First-principles data

According to r2SCAN, CuGaCl4 (Pna21) has an electrons per atom (filled shells, Cu 3d) of 9.8, a band centre from the valence band top (filled shells, Cu 3d) of -0.37 eV, an electrons per atom (filled shells, Ga 4s) of 0.9, a band centre from the valence band top (filled shells, Ga 4s) of -9.72 eV, an electrons per atom (filled shells, Ga 4p) of 1.5 and an electrons per atom (filled shells, Cl 3p) of 5.4.